At the SOGGA level, the (0001) surface of Fe6ZrGe4 [R-3m] (13.1 Å film) (remark: not the ground state) shows a magnetic moment of 1.28 μ_B/atom.
According to r2SCAN, Mo6MnFeAl4C4 [Cm] has a magnetic moment of 0.18 μ_B/atom.
According to r2SCAN+rVV10, α-As2Te3 [C2/m] has a magnetic moment of 0.00 μ_B/atom.
According to HSEsol, Co₄Rh₃Ru [No. 8] has a magnetic moment of 1.56 μ_B/atom.
According to HSE06, Fe4IrMnSi2 [P-4m2] has a magnetic moment of 1.61 μ_B/atom.
At the r2SCAN level, VCu [P21/m] shows a magnetic moment of 0.00 μ_B/atom.
At the r2SCAN+rVV10 level, Cs₃La₂PuSe₆ [No. 12] shows a magnetic moment of 0.42 μ_B/atom.
According to r2SCAN+U, FeNi₂O₆Pa [No. 146] has a magnetic moment of 0.50 μ_B/atom.